Calculated properties

Calculations on Ti$_2$VMoC$_4$ (R3m) with MACE-MPA-0 (machine-learned potential) yield a unit cell volume (hexagonal axes, 24 atoms) of 238.4 Å³.
With GGA-PBE, we obtain for CuZnTeI (R3m) a unit cell volume (hexagonal axes) of 348.7 Å³ and a number of atoms in the cell of 12.
Calculations on InGa$_3$P$_3$Sb (P3m1) with SOGGA yield a unit cell volume of 185.3 Å³ and a number of atoms in the cell of 8.
With PET-MAD-S 1.6 (machine-learned potential), we obtain for Mg2PtZn (Fm-3m) a unit cell volume (16 atoms) of 256.7 Å³ and a volume per atom of 16.04 Å³.
With GGA-PBEsol, we obtain for Ca$_6$Cd$_2$N (Fm$\bar{3}$m) a unit cell volume (36 atoms) of 992.5 Å³ and a volume per atom of 27.57 Å³.
With r2SCAN meta-GGA, we obtain for TlNpTiO$_6$ (P312) a unit cell volume of 151.0 Å³ and a number of atoms in the cell of 9.
With GFN1-xTB (tight binding), we obtain for W3MoS2Se6 (Pmm2) (remark: doubtful: it relaxed to a cell whose proportions differ from the given one's by over 8%) a unit cell volume of 221.9 Å³ and a number of formula units Z of 1.
Calculations on Y$_2$ScInN$_4$ (Pmmm) with DFT-LDA yield a unit cell volume of 102.9 Å³ and a number of atoms in the cell of 8.